Computed values

When Ca3Al2P4 in No. 15 is calculated with PBEsol, with HSE06's band energies, the acoustic phonons' share of the electrons' resistance, to the nearest 5% is 5 %, the momentum relaxation time of electrons is 17 fs, the electron mobility from full matrix elements, along the best axis is 42 cm²/(V s), the size of the Seebeck coefficient with 10¹⁸ electrons per cm³, by that model is 450 μV/K, the electrons' density-of-states mass on HSE06's bands is 0.99 mₑ and the acoustic phonons' share of the holes' resistance, to the nearest 5% is 0.00 %.